- monoclinic Na2O7P2Pd [C2/c], missing O atom, Wyckoff position 8f (0.11, 0.22, 0.01), at the chemical potential limit most favorable to the defect: r2SCAN with HSE06 band edges (remark: further charges may be stable) E_f(q = 0, E_F = E_VBM) 1.96 eV
- tetragonal ordered HgTe0.5Se0.25S0.25 [I-42m], valence-band holes: r2SCAN + SOC (remark: The undoped crystal's own electrons and holes change the coefficient by 10 μV/K or more up to 10¹⁹ per cm³ at 300 K, up to 10²⁰ at 600 K and up to 10²⁰ at 900 K, and the second set's often at heavier doping and lower temperature too. Those values, of which some even have their sign reversed, hang on the gap, and on giving electrons and holes the same relaxation time. r2SCAN usually makes a gap too narrow. HSE06 gives these bands no gap) maximum power factor divided by relaxation time at room temperature with a Seebeck coefficient magnitude of at least 100 μV/K 4.8 ×10¹⁰ W/(m K² s), maximum power factor divided by relaxation time at 600 K with a Seebeck coefficient magnitude of at least 100 μV/K 16 ×10¹⁰ W/(m K² s)
- orthorhombic LiN3Si2 [Cmc2_1], valence-band holes: r2SCAN + SOC Seebeck coefficient (1e+18 cm⁻³ doping, 900 K) 808 μV/K, Seebeck coefficient (1e+19 cm⁻³ doping, 900 K) 610 μV/K, Seebeck coefficient (1e+20 cm⁻³ doping, 900 K) 411 μV/K, Seebeck coefficient (1e+21 cm⁻³ doping, 900 K) 216 μV/K
- monoclinic As2Ba3O16P4 [C2/c]: r²SCAN theoretical band gap 5.01 eV
- rhombohedral AsLuSbY [R3m]: r²SCAN mass per unit volume 7.283 g/cc, mean nearest-neighbor separation 2.927 Å, lattice constant a 4.188 Å, c 20.74 Å, average of the 6 shortest interatomic distances from the Lu site 2.949 Å
- orthorhombic AsCu2S3 [Cmc2_1]: r²SCAN absorption cross section per unit volume of a small sphere in water from 400 to 700 nm 7.6 μm²/μm³, absorption cross section per unit volume of a small sphere in water from 700 to 1350 nm 11 μm²/μm³
- hexagonal In3Ir2Mg3Rh [P-62m]: r²SCAN formation enthalpy -0.36 eV/atom
- CuC2N3 [Cmcm], Zn on Cu's site, in equilibrium with the phases into which the crystal would decompose: r2SCAN+rVV10 with HSE06 band edges defect formation energy at mid-gap 0.61 eV
- monoclinic Br2Cl6K3Nb [C2/m]: r2SCAN+rVV10 effective mass of electrons 3.70 mₑ
- orthorhombic In2N4ScY [Pmm2], under uniaxial strain of -2% in the [001] direction: PET-OMat-S+D3(BJ) (machine-learned potential) strain energy E_s 4.647 meV atom⁻¹, longitudinal stress in uniaxial tension (+) or compression (−) -5.841 GPa
- monoclinic BiGeS3Tl [P2_1/m]: r2SCAN+rVV10 energy above the hull (EAH) 75 meV atom⁻¹, E_coh per atom 3.40 eV/atom, mass per unit volume 6.20 g/cc, formation enthalpy with spin-orbit coupling -0.291 eV/atom
- HfZn3 [Pm-3m]: DFT-LDA electronic DOS in a window of about ±0.2 eV centered on the Fermi energy 0.581 states/eV per atom, average Fermi velocity 4.924 10⁵ m/s, Hill-averaged shear modulus G_H 53.61 GPa, Young's modulus (Voigt–Reuss–Hill average) 140.9 GPa, elastic stiffness coefficient c11 161.4 GPa, elastic stiffness coefficient c12 109.2 GPa